antiperovskite Ca3NBi (Pm-3m, No. 221) by PBEsol+D3 → volume of the conventional unit cell 111.4 Å³, number of formula units Z 1